Simulation summary

Sr2CePtO6 in C2/m by r2SCAN => formation energy per atom -2.6 eV atom⁻¹
Ni5Mo2TeO14 in R3 by r2SCAN+U+rVV10 => formation energy per atom -1.4 eV atom⁻¹
LiCo(SO4)F in P-1 by r2SCAN+U => formation energy per atom -2.0 eV atom⁻¹
NiTeS in Pmn21 by r2SCAN => formation energy per atom -0.2 eV atom⁻¹
SnO(SeO3) in Ima2 by r2SCAN => formation energy per atom -1.2 eV atom⁻¹
TiVSnC in P-3m1 by r2SCAN => formation energy per atom -0.6 eV atom⁻¹
BaAcAlS4 in P21/m by r2SCAN+rVV10 => formation energy per atom -2.2 eV atom⁻¹
MgAuSb in F-43m by r2SCAN+rVV10 => formation energy per atom -0.5 eV atom⁻¹
Cu2CdSiS2TeSe in P1 by MACE-MPA-0 (machine-learned potential) => formation energy per atom -0.4 eV atom⁻¹
MgAu2SiSe4 in I-42m by HSE06 => formation energy per atom -0.5 eV atom⁻¹
GaCrO3 in C2/c by r2SCAN => formation energy per atom -2.3 eV atom⁻¹
Cu3AlP2 in P3m1 by r2SCAN+rVV10 => formation energy per atom -0.3 eV atom⁻¹